First-principles data

With MS-B86bl, we obtain for the (001) facet of monoclinic CaLa2Ni4Ga2 (space group C2/m) (thickness t = 8.0 Å) an E_vac − E_F of 2.31 eV.
Calculations on the (331) surface of Ir2FeAl (space group Fm-3m) with r2SCAN yield an E_vac − E_F of 4.94 eV.
With r2SCAN, we obtain for the (30-31) facet of hexagonal ThHg3 (space group P6_3/mmc) an E_vac − E_F of 3.81 eV.
With r2SCAN, we obtain for the (001) surface of LaIr2B2 (space group Fddd) (ending in Ir over LaB2) an E_vac − E_F of 3.40 eV.
Calculations on the (100) facet of tetragonal Mn2AlGe (space group I4/mmm) with r2SCAN yield an E_vac − E_F of 4.39 eV.
With rev-vdW-DF2, we obtain for a sheet of SrGe2As2 (space group R-3m) (3 layers) an E_vac − E_F of 4.17 eV.
Calculations on the (112) facet of tetragonal LaTh2Si6 (space group I4_1/amd) with r2SCAN yield an E_vac − E_F of 3.62 eV.
With PBEsol, we obtain for the (101) surface of Mg4FeRh5 (space group P4/mmm) (9.0 Å film) an E_vac − E_F of 3.85 eV.